DFT results

Mg2Zr6CN7 in Fm-3m; r2SCAN, for the best-conducting or the mean polarisation; Epl of the lowest plasmon mode (best-conducting or average polarization) 2.17 eV
CuAu5Bi in P4/mmm, tetragonal; r2SCAN meta-GGA; ε2^inter(3 eV) 8.3; ε2^inter(5 eV) 4.7
SrAs2O6 in P-31m, O vacancy; HSE06 hybrid DFT; (+2/+1) CTL above the VBM 3.23 eV; (+2/+1) CTL below the CBM 2.36 eV; (+1/0) CTL above the VBM 3.25 eV; (+1/0) CTL below the CBM 2.34 eV; (0/−1) CTL above the VBM 4.51 eV; (0/−1) CTL below the CBM 1.08 eV
Nd5Co2O12 in P1, triclinic; r2SCAN+U; effective electron mass along a direction 13° from [010] 20 m0
HfCrSi2C4 in P3m1, trigonal; HSE06 hybrid DFT; ΔEf 0.11 eV/atom
C9H8O in P21/c; r2SCAN+rVV10; mean atoms-in-molecules (AIM) basin volume for C 10.7 Å^3; mean atoms-in-molecules (AIM) basin volume for H 6.3 Å^3; mean atoms-in-molecules (AIM) basin volume for O 19.6 Å^3
SrMg2Cu2Ge2 in R-3m; r2SCAN meta-GGA; Cu 3d orbital occupancy per atom 9.8; occupied Cu 3d band center relative to the Fermi level -3.36 eV; Ge 4s orbital occupancy per atom 1.6; occupied Ge 4s band center relative to the Fermi level -8.94 eV; Ge 4p orbital occupancy per atom 4.2; occupied Ge 4p band center relative to the Fermi level -2.84 eV
Ba2SrMg2As4 in C2/m, monoclinic; r2SCAN+SOC; enthalpy of mixing ΔH_mix from the C2/m end members Ba3Mg2As4 and Sr3Mg2As4 -12.99 meV atom⁻¹